Computed values

Formula & Space group & Theory & Result \\
\hline
Tl3Pb2PaS6 & C2/m, monoclinic & r²SCAN+rVV10 & electron effective mass at 8° from [101] 12 m_0; electron effective mass at 5° from [10−1] 40 m_0; electron effective mass along [010] 41 m_0 \\
Zr3Al3C5 & P63/mmc, hexagonal & r²SCAN & optical reflectivity R at 450 nm 33 %; optical reflectivity R at 550 nm 26 %; optical reflectivity R at 633 nm 32 %; optical reflectivity R at 650 nm 35 % \\